Calculated properties

At the DFT (r2SCAN) level, PdSc2 (Fd-3m, No. 227) shows a crystallographic density Dx of 5.41 g/cm³, an energy relative to competing phases of -50 meV atom⁻¹, a cohesive energy of the solid of 4.71 eV per atom and a DOS(EF) of 0.73 per eV per atom.
According to DFT (r2SCAN), non-crystalline Co12Mo52Zr36 (remark: a learned potential made the glass) has a dens. of 8.386 g/cm³, a mean coordination number ⟨r⟩ of 12.677, a mean bond length of 2.966 Å and a formation energy E_f of 0.148 eV per atom.
According to DFT (r2SCAN), LiAu2Sn (Fm-3m) has a crystallographic density Dx of 11.92 g/cm³, an energy relative to competing phases of 19 meV atom⁻¹, a cohesive energy of the solid of 3.27 eV per atom and a DOS(EF) of 0.27 per eV per atom.
According to DFT-PBEsol, GaPO4 (I-4) has a crystallographic density Dx of 3.03 g/cm³ and an energy relative to competing phases of -58 meV atom⁻¹. Measurements on GaPO4 (α-quartz homeotype, P3121) find a density of 3.57 g/cm³ (single crystal, 298 K).
According to r2SCAN+rVV10, glassy Se93Sn7 (remark: a learned potential made the glass) has a dens. of 4.355 g/cm³, an elastic modulus (E) of 12.391 GPa, a mean coordination number ⟨r⟩ of 2.153, a mean bond length of 2.418 Å and a formation energy E_f of 0.020 eV per atom.
According to r2SCAN+rVV10, glassy Al0.39Si0.35K0.26O1.415 (remark: a learned potential made the glass) has a dens. of 2.399 g/cm³, an elastic modulus (E) of 57.891 GPa, an average cation coordination number of 4.859, a mean bond length of 2.164 Å and a formation energy E_f of -2.976 eV per atom.
According to DFT (r2SCAN), glassy Hf35N5Ta60 (remark: a learned potential made the glass) has a dens. of 14.837 g/cm³, a mean coordination number ⟨r⟩ of 12.241, a mean bond length of 3.015 Å and a formation energy E_f of 0.034 eV per atom.
According to DFT (r2SCAN), La8GaGe5 (I-4) has a crystallographic density Dx of 6.18 g/cm³.
According to r2SCAN+rVV10, Co3Si2U (C2/m, No. 12) has a crystallographic density Dx of 9.72 g/cm³, an energy relative to competing phases of 56 meV atom⁻¹, a cohesive energy of the solid of 5.55 eV per atom and a DOS(EF) of 0.51 per eV per atom.
According to r2SCAN+rVV10, Sr4Ca2PbSnO2 (Cmmm) has a crystallographic density Dx of 5.14 g/cm³, an energy relative to competing phases of 27 meV atom⁻¹, a cohesive energy of the solid of 4.18 eV per atom and a DOS(EF) of 0.01 per eV per atom.
According to r2SCAN+rVV10, TiS2 (R-3m) has a crystallographic density Dx of 3.171 g/cm³, an avg. NN distance rNN of 2.420 Å, a unit-cell parameter a of 3.411 Å, a lattice constant c of 34.92 Å and an average distance between S and its 3 nearest neighbours of 2.420 Å. As measured, TiS2 (C6, P-3m1) has a density of 3.27 g/cm³.
According to DFT (r2SCAN), Ce2CoSe4 (Pc) has a crystallographic density Dx of 5.89 g/cm³, an energy relative to competing phases of 42 meV atom⁻¹ and a cohesive energy of the solid of 4.89 eV per atom.
According to DFT (r2SCAN), CuPbS3Sc (Cmcm, No. 63) has a crystallographic density Dx of 5.71 g/cm³, an energy relative to competing phases of -1 meV atom⁻¹ and a cohesive energy of the solid of 4.47 eV per atom.
At the DFT (r2SCAN) level, Ni2PbSi (Pbcm, No. 57) shows a crystallographic density Dx of 9.59 g/cm³, an energy relative to competing phases of 243 meV atom⁻¹, a cohesive energy of the solid of 4.35 eV per atom and a DOS(EF) of 0.51 per eV per atom.
According to DFT (r2SCAN), Sr3Ga2Ge4O14 (strontium gallium germanate) (P321, No. 150) has a crystallographic density Dx of 5.10 g/cm³, an energy relative to competing phases of 0 meV atom⁻¹ and a cohesive energy of the solid of 5.23 eV per atom.
At the DFT (r2SCAN) level, LiInSe2 (lithium indium diselenide) (Pmc21, No. 26) shows a crystallographic density Dx of 4.41 g/cm³ and a cohesive energy of the solid of 3.31 eV per atom. As measured, LiInSe2 (orthorhombic, Pna21) has a density of 4.47 g/cm³.